Task: estimate the DFT (r2SCAN) result for CuInTiSe3 (space group Cmcm).
Answer: states at the Fermi level per eV per atom of its element (Cu 3d) 0.029, states at the Fermi level per eV per atom of its element (In 5s) 0.018, states at the Fermi level per eV per atom of its element (In 5p) 0.008, states at the Fermi level per eV per atom of its element (Ti 3d) 0.32 and states at the Fermi level per eV per atom of its element (Se 4p) 0.040

Task: estimate the DFT (PBEsol) result for MnCoPt2Ni2 (space group P2/m).
Answer: density of states within about 0.2 eV of the Fermi level 1.204 states/eV per atom, shear modulus (Hill average) 93.85 GPa, Young's modulus (Hill average) 244.6 GPa, largest spin moment on one atom 3.213 μB, Poisson's ratio (Hill average) 0.303 and longitudinal speed of sound in a polycrystal 4.899 km/s

Q: What does r2SCAN+rVV10 give for lead formate (space group P2_12_12_1)?
A: The mean phonon frequency (Pb) is 71 cm-1, the mean phonon frequency (H) is 1626 cm-1, the mean phonon frequency (C) is 899 cm-1 and the mean phonon frequency (O) is 448 cm-1.

Task: estimate the r2SCAN+rVV10 result for Cu(111) on Hf-ended SrHfO3(101) (orthorhombic perovskite structure) (remark: this method failed a lab check: a work of adhesion's change between two substrates).
Answer: work of separation 1.23 J/m², work of adhesion (at most twice the metal's surface energy) 1.23 J/m² and contact angle 110 degrees

Task: estimate the DFT (r2SCAN) result for Mn4Si7 (space group P-4c2) (remark: without LO-TO splitting).
Answer: top optical phonon 543 cm⁻¹

Q: What does r2SCAN+rVV10 with HSE06 band edges give for the CuTe(001)/cubic CdSe(110) interface (remark: this method failed a lab check: a barrier's change between two metals on one substrate)?
A: The electron barrier is 0.23 eV and the hole barrier is 1.16 eV.

Task: estimate the r2SCAN+SOC result for C16H19OP (space group Pc).
Answer: valence spin splitting 0.00 meV and conduction spin splitting 0.00 meV

Task: estimate the DFT (r2SCAN) result for NbVSi2As2 (space group P4mm) (remark: metallic, and in good metals electrons carry most of the heat).
Answer: bulk over shear modulus 1.42, longitudinal sound speed 6.95 km/s, transverse sound speed 4.19 km/s, mean sound speed 4.63 km/s, Debye temperature 556 K and minimum lattice thermal conductivity 1.4 W/(m K)

Task: estimate the r2SCAN+rVV10 result for TiO2(101) (I4_1/amd) covered by Cr2AlC(0001).
Answer: shortest distance across 1.84 Å and interface dipole -0.50 eV

Task: estimate the r2SCAN+D3(BJ)-ATM result for BeZn2S3 (space group Imm2).
Answer: lowest optical phonon at the zone centre (negative if imaginary) 94.03 cm⁻¹, mean electronic relative permittivity 5.300 and long-wavelength refractive index (mean over directions) 2.302

Task: estimate the r2SCAN+rVV10 result for La8As4Se3S (space group R-3m).
Answer: states at the Fermi level per eV per atom of its element (La 5d) 0.60, states at the Fermi level per eV per atom of its element (La 4f) 0.11, states at the Fermi level per eV per atom of its element (As 4s) 0.001, states at the Fermi level per eV per atom of its element (As 4p) 0.072, states at the Fermi level per eV per atom of its element (Se 4p) 0.059 and states at the Fermi level per eV per atom of its element (S 3p) 0.053

Q: What does DFT (r2SCAN) give for a film of crystalline RuTa on a-HfSiO4, with 7 O/nm² at the interface (remark: a learned potential made the glass)?
A: The work function of the parted electrode is 4.849 eV and the unrelaxed work of separation is 1.696 J/m².